- GeIn2Te4 (I-4m2): PET-OMAD-S (machine-learned potential) cell volume V 412.6 Å³, number of atoms in the cell 14
- Ga2RuZr6 (P-62m, #189): HSEsol cell volume 177.4 Å³, number of atoms in the cell 9, volume per atom 19.71 Å³
- Ba3Zr2PbO9 (P-3m1): r²SCAN+rVV10 cell volume (15 atoms) 224.8 Å³
- As4O4Se3 (Amm2, #38): DFT-HSE06 volume of the conventional unit cell 369.5 Å³, number of formula units Z 2, volume per atom 16.80 Å³
- K3S3Cl (Ama2): r²SCAN+rVV10 volume of the unit cell 822.6 Å³, number of atoms in the cell 28
- Cd5CuO6 (P31m): SevenNet-l3i5 (machine-learned potential) volume of the conventional unit cell 194.2 Å³, number of formula units Z 1, volume per atom 16.18 Å³
- BiLi2Mg (P4/mmm, #123): DFT-r2SCAN unit cell volume 83.49 Å³, number of atoms in the cell 4
- C4H7BrINTe2 (Cc, #9): DFT-HSE06 conventional cell volume 1181 Å³, number of formula units Z 4